Computed values

DFT-HSE06 gives the (100) surface of inverse trirutile Cr2WO6 (P42/mnm) (4.6 Å film) (remark: not the ground state) a surface electron affinity of 4.62 eV.

DFT-r2SCAN predicts that the (001) surface of orthorhombic BaZnCl4 (Pbcn, #60) (film thickness 6.8 Å) has a surface electron affinity of 2.63 eV.

DFT-r2SCAN gives the (001) surface of tetragonal thorium oxide telluride (ThOTe) (P4/nmm, #129) (outermost layer Te, subsurface Th, from the bulk band edges) a surface electron affinity of 4.70 eV.

DFT-HSE06 predicts that the (010) surface of InAlN2 (Pna21) (ending in N over InAl, from the bulk band edges) has a surface electron affinity of 3.59 eV.

r²SCAN+rVV10 predicts that the (100) surface of BaBi2O4 (C2/m) (ending in Bi over O, from the bulk band edges) has a surface electron affinity of 1.81 eV.

DFT-HSE06 gives the (100) surface of tetragonal tin tetrafluoride (SnF4) (I4_1/amd, #141) (outermost layer F, subsurface SnF2, from the bulk band edges) a surface electron affinity of 7.11 eV.

DFT-r2SCAN predicts that the (20-1) surface of monoclinic Ba2CrO5 (C2/m, #12) (outermost layer 2 O, subsurface Cr, from the bulk band edges) has a surface electron affinity of 3.50 eV.

DFT-HSE06 gives the (010) surface of orthorhombic Pb5S2SeTe2 (Imm2, #44) (film thickness 12.4 Å) a surface electron affinity of 3.14 eV.

DFT-HSE06 gives the (20-1) surface of monoclinic NiMn4O8 (C2/m, #12) (outermost layer half a layer of Ni, subsurface 2 O, from the bulk band edges) a surface electron affinity of 3.41 eV.

HSE06+D3 gives a freestanding sheet of trigonal InSiTe3 (P-31m, #162) (1 monolayer) a surface electron affinity of 4.20 eV.

rev-vdW-DF2 predicts that a freestanding sheet of monoclinic BiSbTe3 (P2_1/m, #11) (layer count 2) has a surface electron affinity of 4.63 eV.

DFT-r2SCAN predicts that the (10-10) surface of hexagonal Mg3ReH7 (P6_3/mmc, #194) (outermost layer Mg2H3, subsurface 4 H, from the bulk band edges) has a surface electron affinity of 1.30 eV.

DFT-r2SCAN predicts that the (110) surface of monoclinic Sc3MoN4 (P2/c, #13) (film thickness 7.9 Å) has a surface electron affinity of 2.47 eV.

DFT-r2SCAN predicts that the (11-20) surface of trigonal KRuTeO6 (P312, #149) (film thickness 5.2 Å) (remark: not the ground state) has a surface electron affinity of 4.00 eV.

DFT-PBEsol gives the (110) surface of CuSbS2 (C2/c) (14.7 Å film) a surface electron affinity of 4.47 eV. Experimentally, CuSbS2 (Pnma) has a surface electron affinity of 3.43 eV (XPS).

DFT-HSE06 predicts that the (001) surface of orthorhombic caesium chromate (Cs2CrO4) (Pnma, #62) (outermost layer Cs, subsurface 2 O, from the bulk band edges) has a surface electron affinity of 1.62 eV.